AlB2-type tantalum diboride (TaB2), pressure: 3 GPa
functional: GGA-PBEsol
entropy at 298.15 K: 46.77 J/(mol K)
expt.: TaB2 (P6/mmm) at ambient pressure: standard entropy 44.4 J/(mol K) (298 K)

KNa2AuTe (I4mm), temperature: 300
functional: PET-OMAD, anharmonic (SCPH), at 300 K (on a structure that the potential relaxed and DFT didn't)
volume at 300 K by SCPH in a learned potential: 31.55 Å³ per atom
vibrational entropy at 300 K by SCPH in a learned potential: 236.5 J/(mol K)

TiAgIrAl (No. 216)
functional: GGA-PBEsol
lowest optical phonon at the zone centre (negative if imaginary): 88.34 cm⁻¹
mean linear thermal expansion coefficient at 300 K: 10.82 10⁻⁶/K
mean Grüneisen parameter at 300 K: 2.286
heat capacity at constant pressure at 300 K: 97.24 J/(mol K)
entropy at 298.15 K: 142.36 J/(mol K)

Pr2BiN (P4/nmm)
functional: PBEsol, quasi-harmonic to first order, at constant pressure
heat capacity at constant pressure at 300 K by PBEsol: 93.2 J/(mol K)

zinc-blende gallium antimonide (GaSb) (No. 216)
functional: GGA-PBEsol
mean linear thermal expansion coefficient at 300 K: 6.448 10⁻⁶/K
mean Grüneisen parameter at 300 K: 0.727
heat capacity at constant pressure at 300 K: 47.80 J/(mol K)
entropy at 298.15 K: 77.32 J/(mol K)
expt.: linear thermal expansion coefficient 6.9 10⁻⁶/K (zincblende, 300 K), Grüneisen parameter 0.75 (high-temperature value, thermal expansion), heat capacity 48.6 J/(mol K) (zincblende, single crystal, 298 K), standard entropy 76.1 J/(mol K) (298 K)

TlYSe₂ (No. 166)
functional: GGA-PBEsol
heat capacity at constant pressure at 300 K: 99.56 J/(mol K)
entropy at 298.15 K: 180.36 J/(mol K)
long-wavelength refractive index (mean over directions): 2.943

Y₄PtGa₁₂ (No. 229)
functional: PET-MAD, by thermodynamic integration
melting point by a universal potential: 1136 K
heat of fusion by a universal potential: 301 kJ/mol
change of volume on melting by a universal potential: 8.5 %

TiP₂OS₆ (No. 43)
functional: PBEsol, quasi-harmonic to first order, at constant pressure, with the electrons' part, if any
heat capacity at constant pressure at 300 K by PBEsol: 204 J/(mol K)

Zr₄C₃N (No. 221)
functional: PET-OMAD-S (machine-learned potential)
mean linear thermal expansion coefficient at 300 K: 6.231 10⁻⁶/K
mean Grüneisen parameter at 300 K: 1.634
heat capacity at constant pressure at 300 K: 153.28 J/(mol K)
entropy at 298.15 K: 137.44 J/(mol K)

NaSc₄P₄ (No. 129)
functional: a learned potential, quasi-harmonic to first order, at constant pressure, on a structure that the potential relaxed and DFT didn't
heat capacity at constant pressure at 300 K by a learned potential: 202.5 J/(mol K)

BaLa₂PtO₅ (No. 127), element: Ba
functional: PBEsol, harmonic
ratio of the lowest phonon gap's upper edge to its lower (1 if there is no gap) by PBEsol: 1.34
zero-point energy by PBEsol: 47.6 meV per atom
vibrational entropy at 298 K by PBEsol: 253.8 J/(mol K)
mean frequency of Ba's vibrations by PBEsol: 79 cm⁻¹
mean force constant of Ba by PBEsol: 61 N/m
root-mean-square displacement of Ba along one axis at 0 K by PBEsol: 0.0415 Å

B2 YZn (No. 221)
functional: PBEsol, harmonic, at constant volume
harmonic heat capacity at 298 K by PBEsol: 48.6 J/(mol K)